First-principles data

We ran r²SCAN+rVV10 with HSE06 band edges on a Te vacancy defect in Ge4TeSe3 [R3m, rhombohedral] (in the growth limit that most favours this defect) (remark: further charges may be stable) and found that its formation energy with Fermi level in mid gap is 1.70 eV.
When a Hg vacancy defect in magnesium mercury selenide (MgHg2Se3) [Imm2, orthorhombic] (in the growth limit that most favours this defect) is calculated with r²SCAN+rVV10 with HSE06 band edges (remark: further charges may be stable), the formation energy with Fermi level in mid gap is 1.77 eV.
When interstitial Se in W2SeS3 [Pm, monoclinic] (in the growth limit that most favours this defect) is calculated with r²SCAN+rVV10 with HSE06 band edges (remark: further charges may be stable), the formation energy with Fermi level in mid gap is 3.50 eV.
When Ni on Zr's site in 1T-ZrS2 [P-3m1] (in the growth that favours it most) is calculated with r²SCAN+rVV10 with HSE06 band edges (remark: further charges may be stable), the formation energy with Fermi level in mid gap is 1.87 eV.
We ran r²SCAN with HSE06 band edges on a Ba-on-Zn antisite in orthorhombic BaZn2As2 (Wyckoff position 4c at (0.05, 0.25, 0.62), growth conditions giving the defect its lowest formation energy) and found that its formation energy with Fermi level in mid gap is 2.73 eV.
We ran r²SCAN+rVV10 with HSE06 band edges on interstitial Te in Bi2Te3 [C2/m] (in the growth that favours it most) (remark: further charges may be stable) and found that its formation energy with Fermi level in mid gap is 1.17 eV.
When N on S's site in Mg2Al2S5 [P-3m1] (site 2d at 1/3 2/3 0.39, in the growth that favours it most) is calculated with r²SCAN+rVV10 with HSE06 band edges (remark: further charges may be stable), the formation energy with Fermi level in mid gap is 1.09 eV.
When I on N's site in alpha-TiNI [Pmmn] (in equilibrium with the phases into which the crystal would decompose) is calculated with r²SCAN+rVV10 with HSE06 band edges (remark: further charges may be stable), the formation energy with Fermi level in mid gap is 3.36 eV.
We ran r²SCAN with HSE06 band edges on a F substitutional on O in Ba2SrTeO6 [R-3, rhombohedral] (in the growth limit that most favours this defect) and found that its formation energy with Fermi level in mid gap is 0.89 eV.
We ran r²SCAN with HSE06 band edges on an Al substitutional on Zn in cesium zinc hydride (Cs3ZnH5) [I4/mcm, tetragonal] (in equilibrium with the competing phases the host would decompose into) (remark: further charges may be stable) and found that its formation energy with Fermi level in mid gap is -0.16 eV.
When a Hf substitutional on La in cubic lanthanum(III) oxide (Wyckoff 8a (0, 0, 0), at the chemical potential limit that most favors the defect) is calculated with r²SCAN with HSE06 band edges (remark: further charges may be stable), the formation energy with Fermi level in mid gap is -1.06 eV.
We ran r²SCAN with HSE06 band edges on an O vacancy defect in zinc platinum oxide (ZnPt3O6) [Cmmm, orthorhombic] (defect at 8p (0.21, 0.37, 0), chemical potentials at which the host's decomposition phases coexist) (remark: further charges may be stable) and found that its formation energy with Fermi level in mid gap is 1.27 eV.
When interstitial H in calcium aluminum phosphide (Ca3Al2P4) [C2/c, monoclinic] (in the growth limit that most favours this defect) is calculated with r²SCAN with HSE06 band edges, the formation energy with Fermi level in mid gap is 1.53 eV.
When a La substitutional on Ba in barium yttrium gallium telluride (Ba2YGaTe5) [Cmc21, orthorhombic] (Wyckoff 4a (0, 0.13, 0.36), at the chemical potential limit that most favors the defect) is calculated with r²SCAN+rVV10 with HSE06 band edges, the formation energy with Fermi level in mid gap is -0.26 eV.
We ran r²SCAN with HSE06 band edges on an In substitutional on Ge in Ge7Si9 [Pm, monoclinic] (Wyckoff 1a (0.63, 0, 0.63), at the chemical potential limit that most favors the defect) and found that its formation energy with Fermi level in mid gap is 0.82 eV.
We ran r²SCAN with HSE06 band edges on Cu on Sr's site in SrCuScS3 [Cmcm] (in the growth that favours it most) and found that its formation energy with Fermi level in mid gap is 0.20 eV.